When 2H-GaS (at 2 GPa) is calculated with HSE06+D3, the change in volume is -5.993 %.

When bromoform (CHBr₃) (#173) (at 4.5 GPa) is calculated with HSE06+D3, the change in volume is -27.12 %.